Computed values

With GGA-PBEsol, we obtain for SrZnPF in P4/nmm a unit cell volume (Z = 2) of 141.7 Å³.